First-principles data

r²SCAN+SOC predicts that a neutral vacancy on the Y sublattice in Au5Y [F-43m] (24-atom cell, Y-rich) (remark: doubtful: it includes the strain energy of another functional's geometry) has a formation enthalpy of 3.75 eV.

r²SCAN+rVV10 and r²SCAN gives AsSe2 [C2] a maximum e33 over all directions of 1.49 C/m², a maximum longitudinal piezoelectric strain constant of 65.5 pC/N, a maximum shear piezoelectric coefficient d of 67.1 pC/N, a magnitude of the hydrostatic piezoelectric coefficient dh of 52.3 pC/N, a maximum longitudinal piezoelectric voltage coefficient of 255 mV m/N and a maximum k_t² of 33.7 %.

r²SCAN+U predicts that Rb2BaNpO5 [Immm] has an energy above the convex hull of 4 meV atom⁻¹ and a calculated density of 5.97 g/cc.

r2SCAN predicts that Cu4Sb [I4/m] has a density of states at the Fermi energy including spin-orbit interaction of 0.29 per eV per atom.

r²SCAN+rVV10 gives FrKTe [Pnma] a main component Vzz of the EFG tensor at Te of 1.13 ×10²¹ V/m² and a Te-site field-gradient asymmetry parameter of 0.02.

r2SCAN predicts that Al2GaPd [P2_1/m] has a formation energy of -0.39 eV/atom.

r²SCAN+DMFT at 600 K with a fixed double counting gives Mn2Zn2C [P-3m1] (double counting: fixed, bands: r2scan, kelvin: 600) a minimum of the magnetic-ion character at the VBM and at the CBM (DMFT, 0 if gapless or if the gap is set by a wide band) of 0.00 %.

r²SCAN+rVV10 gives anti-Ruddlesden–Popper Bi2Ca4O a mean atoms-in-molecules (AIM) charge on Ca of 1.41 e, a mean atoms-in-molecules (AIM) charge on Bi of -2.03 e and a mean atoms-in-molecules (AIM) charge on O of -1.56 e.

rVV10 predicts that Heusler Ni2SnV [Fm-3m] has a formation energy of -0.07 eV/atom.

r2SCAN gives AuPd6Ti2 [C2/m] an absorption cross section per unit volume of a small sphere in water from 400 to 700 nm of 8.0 μm²/μm³ and an absorption cross section per unit volume of a small sphere in water from 700 to 1350 nm of 3.3 μm²/μm³.

r²SCAN+U predicts that LuO3Ti [Pnma] has a mean Bader atomic volume of lutetium of 11.6 Å3, a mean Bader atomic volume of titanium of 7.8 Å3 and a mean Bader atomic volume of oxygen of 12.3 Å3.

r2SCAN gives CCsFO2 [P2_1/m] a mean Bader atomic volume of cesium of 36.9 Å3, a mean Bader atomic volume of carbon of 3.7 Å3, a mean Bader atomic volume of oxygen of 19.3 Å3 and a mean Bader atomic volume of fluorine of 17.0 Å3.